Computed values

crystal, space group, functional, result
tetragonal Ca₁₂Sr₃Zn, No. 123, r²SCAN, ε_2 at 0.5 eV excluding the intraband (Drude) term 53; ε_2 at 0.75 eV excluding the intraband (Drude) term 27; ε_2 at 1 eV excluding the intraband (Drude) term 19; ε_2 at 1.25 eV excluding the intraband (Drude) term 17; ε_2 at 1.5 eV excluding the intraband (Drude) term 10; ε_2 at 2 eV excluding the intraband (Drude) term 4.2
BaRu2Ge2B, P4/mmm, r²SCAN, ε_2 at 3 eV excluding the intraband (Drude) term 10; ε_2 at 5 eV excluding the intraband (Drude) term 10
MgPd4Ag, C2/m, r²SCAN, ε_2 at 3 eV excluding the intraband (Drude) term 11; ε_2 at 5 eV excluding the intraband (Drude) term 4.5
Rh7Ga3, C2/m, r²SCAN, ε_2 at 0.5 eV excluding the intraband (Drude) term 110; ε_2 at 0.75 eV excluding the intraband (Drude) term 79; ε_2 at 1 eV excluding the intraband (Drude) term 62; ε_2 at 1.25 eV excluding the intraband (Drude) term 46; ε_2 at 1.5 eV excluding the intraband (Drude) term 39; ε_2 at 2 eV excluding the intraband (Drude) term 30
La5MgCo2, Immm, r²SCAN, ε_2 at 3 eV excluding the intraband (Drude) term 12; ε_2 at 5 eV excluding the intraband (Drude) term 4.8
orthorhombic AlFeGa, No. 47, r²SCAN, ε_2 at 3 eV excluding the intraband (Drude) term 14; ε_2 at 5 eV excluding the intraband (Drude) term 13
tetragonal In₄NiPt, No. 123, r²SCAN, ε_2 at 0.5 eV excluding the intraband (Drude) term 57; ε_2 at 0.75 eV excluding the intraband (Drude) term 33; ε_2 at 1 eV excluding the intraband (Drude) term 17; ε_2 at 1.25 eV excluding the intraband (Drude) term 8.8; ε_2 at 1.5 eV excluding the intraband (Drude) term 6.7; ε_2 at 2 eV excluding the intraband (Drude) term 11
tetragonal Mo₂Nb₃Ru, No. 123, r²SCAN, ε_2 at 3 eV excluding the intraband (Drude) term 21; ε_2 at 5 eV excluding the intraband (Drude) term 20
Sc3MgAu2, Pmc21, r²SCAN, ε_2 at 0.5 eV excluding the intraband (Drude) term 66; ε_2 at 0.75 eV excluding the intraband (Drude) term 45; ε_2 at 1 eV excluding the intraband (Drude) term 34; ε_2 at 1.25 eV excluding the intraband (Drude) term 25; ε_2 at 1.5 eV excluding the intraband (Drude) term 21; ε_2 at 2 eV excluding the intraband (Drude) term 14
orthorhombic AgCaZn, No. 62, r²SCAN, ε_2 at 0.5 eV excluding the intraband (Drude) term 66; ε_2 at 0.75 eV excluding the intraband (Drude) term 44; ε_2 at 1 eV excluding the intraband (Drude) term 22; ε_2 at 1.25 eV excluding the intraband (Drude) term 18; ε_2 at 1.5 eV excluding the intraband (Drude) term 21; ε_2 at 2 eV excluding the intraband (Drude) term 15
orthorhombic CuLa₂Zn₃, No. 69, r²SCAN, ε_2 at 3 eV excluding the intraband (Drude) term 6.7; ε_2 at 5 eV excluding the intraband (Drude) term 7.1
orthorhombic Cu₅RhY₆, No. 65, r²SCAN, ε_2 at 3 eV excluding the intraband (Drude) term 7.7; ε_2 at 5 eV excluding the intraband (Drude) term 10
tetragonal Au₂DySi₂, No. 139, r²SCAN, ε_2 at 0.5 eV excluding the intraband (Drude) term 5.5; ε_2 at 0.75 eV excluding the intraband (Drude) term 26; ε_2 at 1 eV excluding the intraband (Drude) term 28; ε_2 at 1.25 eV excluding the intraband (Drude) term 27; ε_2 at 1.5 eV excluding the intraband (Drude) term 22; ε_2 at 2 eV excluding the intraband (Drude) term 16
orthorhombic Al₄Y₃, No. 71, r²SCAN, ε_2 at 0.5 eV excluding the intraband (Drude) term 36; ε_2 at 0.75 eV excluding the intraband (Drude) term 35; ε_2 at 1 eV excluding the intraband (Drude) term 23; ε_2 at 1.25 eV excluding the intraband (Drude) term 20; ε_2 at 1.5 eV excluding the intraband (Drude) term 21; ε_2 at 2 eV excluding the intraband (Drude) term 16
Y3Ga11, Immm, r²SCAN, ε_2 at 0.5 eV excluding the intraband (Drude) term 120; ε_2 at 0.75 eV excluding the intraband (Drude) term 84; ε_2 at 1 eV excluding the intraband (Drude) term 68; ε_2 at 1.25 eV excluding the intraband (Drude) term 53; ε_2 at 1.5 eV excluding the intraband (Drude) term 41; ε_2 at 2 eV excluding the intraband (Drude) term 30
hexagonal Se₆SrTa₃, No. 193, r²SCAN+rVV10, ε_2 at 0.5 eV excluding the intraband (Drude) term 0.12; ε_2 at 0.75 eV excluding the intraband (Drude) term 0.00; ε_2 at 1 eV excluding the intraband (Drude) term 0.00; ε_2 at 1.25 eV excluding the intraband (Drude) term 0.00; ε_2 at 1.5 eV excluding the intraband (Drude) term 0.04; ε_2 at 2 eV excluding the intraband (Drude) term 5.0
rhombohedral BiSeY₂, No. 166, r²SCAN+rVV10, ε_2 at 3 eV excluding the intraband (Drude) term 11; ε_2 at 5 eV excluding the intraband (Drude) term 9.2
hexagonal Cu₂HfZn₃, No. 194, r²SCAN, ε_2 at 0.5 eV excluding the intraband (Drude) term 33; ε_2 at 0.75 eV excluding the intraband (Drude) term 47; ε_2 at 1 eV excluding the intraband (Drude) term 41; ε_2 at 1.25 eV excluding the intraband (Drude) term 42; ε_2 at 1.5 eV excluding the intraband (Drude) term 38; ε_2 at 2 eV excluding the intraband (Drude) term 20
hexagonal Ag₆LaY₂, No. 191, r²SCAN, ε_2 at 3 eV excluding the intraband (Drude) term 6.6; ε_2 at 5 eV excluding the intraband (Drude) term 5.5
La2MgPd3Sn4, P-4m2, r²SCAN, ε_2 at 0.5 eV excluding the intraband (Drude) term 52; ε_2 at 0.75 eV excluding the intraband (Drude) term 29; ε_2 at 1 eV excluding the intraband (Drude) term 19; ε_2 at 1.25 eV excluding the intraband (Drude) term 16; ε_2 at 1.5 eV excluding the intraband (Drude) term 17; ε_2 at 2 eV excluding the intraband (Drude) term 16
hexagonal Al₃Ca₃PtSn₂, No. 189, r²SCAN, ε_2 at 3 eV excluding the intraband (Drude) term 13; ε_2 at 5 eV excluding the intraband (Drude) term 5.8
hexagonal Cu₂Ge, No. 189, r²SCAN, ε_2 at 3 eV excluding the intraband (Drude) term 16; ε_2 at 5 eV excluding the intraband (Drude) term 7.8
orthorhombic In₆La₅Sr, No. 71, r²SCAN, ε_2 at 0.5 eV excluding the intraband (Drude) term 17; ε_2 at 0.75 eV excluding the intraband (Drude) term 31; ε_2 at 1 eV excluding the intraband (Drude) term 39; ε_2 at 1.25 eV excluding the intraband (Drude) term 38; ε_2 at 1.5 eV excluding the intraband (Drude) term 31; ε_2 at 2 eV excluding the intraband (Drude) term 24
tetragonal CuNiZr, No. 107, r²SCAN, ε_2 at 3 eV excluding the intraband (Drude) term 25; ε_2 at 5 eV excluding the intraband (Drude) term 11
monoclinic Au₂Ca₃Ga₄, No. 12, r²SCAN, ε_2 at 0.5 eV excluding the intraband (Drude) term 50; ε_2 at 0.75 eV excluding the intraband (Drude) term 30; ε_2 at 1 eV excluding the intraband (Drude) term 27; ε_2 at 1.25 eV excluding the intraband (Drude) term 26; ε_2 at 1.5 eV excluding the intraband (Drude) term 30; ε_2 at 2 eV excluding the intraband (Drude) term 24
orthorhombic BaCaCuSi₃, No. 69, r²SCAN, ε_2 at 0.5 eV excluding the intraband (Drude) term 9.6; ε_2 at 0.75 eV excluding the intraband (Drude) term 9.7; ε_2 at 1 eV excluding the intraband (Drude) term 20; ε_2 at 1.25 eV excluding the intraband (Drude) term 14; ε_2 at 1.5 eV excluding the intraband (Drude) term 13; ε_2 at 2 eV excluding the intraband (Drude) term 12
trigonal MoS₄Se₂Te₂W₃, No. 156, r²SCAN+rVV10, ε_2 at 3 eV excluding the intraband (Drude) term 14; ε_2 at 5 eV excluding the intraband (Drude) term 14
tetragonal AgBiGa₅, No. 123, r²SCAN, ε_2 at 3 eV excluding the intraband (Drude) term 8.3; ε_2 at 5 eV excluding the intraband (Drude) term 3.3
hexagonal PbSe₂Ta, No. 187, r²SCAN, ε_2 at 3 eV excluding the intraband (Drude) term 12; ε_2 at 5 eV excluding the intraband (Drude) term 12
hexagonal AuCoSe₂, No. 194, r²SCAN, ε_2 at 0.5 eV excluding the intraband (Drude) term 0.00; ε_2 at 0.75 eV excluding the intraband (Drude) term 0.00; ε_2 at 1 eV excluding the intraband (Drude) term 0.95; ε_2 at 1.25 eV excluding the intraband (Drude) term 6.1; ε_2 at 1.5 eV excluding the intraband (Drude) term 10; ε_2 at 2 eV excluding the intraband (Drude) term 16
orthorhombic ReSiV₂, No. 40, r²SCAN, ε_2 at 3 eV excluding the intraband (Drude) term 26; ε_2 at 5 eV excluding the intraband (Drude) term 10
tetragonal As₃AuCa₂Cu₄, No. 115, r²SCAN, ε_2 at 0.5 eV excluding the intraband (Drude) term 35; ε_2 at 0.75 eV excluding the intraband (Drude) term 21; ε_2 at 1 eV excluding the intraband (Drude) term 16; ε_2 at 1.25 eV excluding the intraband (Drude) term 19; ε_2 at 1.5 eV excluding the intraband (Drude) term 18; ε_2 at 2 eV excluding the intraband (Drude) term 14